Computed values

Calculations on SrIrTeO6 (#163) with r2SCAN yield an EFG tensor eigenvalue Vzz for Sr of -5.33 ×10²¹ V/m², an EFG asymmetry parameter η at the Sr site of 0.41, a magnitude of the Sr quadrupole coupling constant of 39.3 MHz, a maximum strontium nuclear quadrupole resonance (NQR) frequency of 6.46 MHz, an EFG tensor eigenvalue Vzz for Te of 9.95 ×10²¹ V/m² and an EFG asymmetry parameter η at the Te site of 0.08. With r2SCAN+U, we obtain for a disordered solid solution of Ni0.5Mn0.5WO4 (#13) a mixing energy of 4.6 meV/atom, a mixing enthalpy interaction parameter of 0.110 eV per shared site, a net spin magnetization of 0.00 μB per atom, a mass density of 7.57 g/cc and a V/V_Vegard − 1 of -0.2 %. With r2SCAN, we obtain for Sc4NiCu2Zn (#166) an absorptive part of the interband relative permittivity at 0.5 eV of 93, an absorptive part of the interband relative permittivity at 0.75 eV of 31, an absorptive part of the interband relative permittivity at 1 eV of 13, an absorptive part of the interband relative permittivity at 1.25 eV of 7.4, an absorptive part of the interband relative permittivity at 1.5 eV of 8.0 and an absorptive part of the interband relative permittivity at 2 eV of 8.4. Calculations on ordered Hf0.25Zr0.75P (#221) with r2SCAN yield a ⟨V_Bader⟩(Hf) of 13.5 Å3, a ⟨V_Bader⟩(Zr) of 13.4 Å3 and a ⟨V_Bader⟩(P) of 23.2 Å3.